Nd2PmPa3O12 in #70 by r²SCAN -> atomic volume 13.6 Å³ per atom